Simulation summary

Q: What does HSE06 give for C12H14Cl2N2Zn [C2/c]?
A: The calculated minimum direct band gap is 5.06 eV and the calculated electronic band gap Eg with SOC included is 4.89 eV.

Task: estimate the r2SCAN+rVV10 result for C2H10AlB5N2O10 [Pc].
Answer: calculated minimum direct band gap 5.89 eV